Simulation summary

According to r2SCAN+rVV10, Ba2Ge (Fm-3m) has a cell volume (12 atoms) of 504.1 Å³.

At the MACE-MPA-0 (machine-learned potential) level, CaMoO2S (P4/mmm) shows a cell volume of 83.49 Å³, a number of formula units Z of 1 and a volume per atom of 16.70 Å³.

At the DFT (PBEsol) level, BaCaMn4Bi4 (Pm) (remark: not the ground state) shows a cell volume of 251.9 Å³, a number of formula units Z of 1 and a volume per atom of 25.19 Å³.

According to r2SCAN+rVV10, SiOSe (P21/c) has a cell volume of 253.9 Å³ and a number of formula units Z of 4.

At the RPBE level, LuRh2 Laves phase shows a cell volume (Z = 8) of 427.4 Å³.

According to hybrid DFT (HSE06), Sr2ScSbO6 (C2/m) has a cell volume (20 atoms) of 259.4 Å³.

According to DFT (PBE), CdMnSe2 (P-3m1) (remark: not the ground state) has a cell volume (4 atoms) of 88.46 Å³.

At the DFT (r2SCAN) level, BaNi8As4 (I4/m) shows a cell volume (26 atoms) of 384.8 Å³.